compound, symmetry, functional, mean atomic volume [Å^3/atom]
La12ScMg3, P4/mmm, r²SCAN, 34
TlPdUSe3, No. 63, r2SCAN+rVV10, 25